Within r2SCAN, Ti2Rh2Sn (space group P4/mbm, no. 127) is found to have a λ at the reflectance dip of 410 nm and a reflectivity at the dip of 52 %.